First-principles data

r²SCAN predicts that Mn5Al2B2 [Cmce] has a bulk modulus of 123 GPa.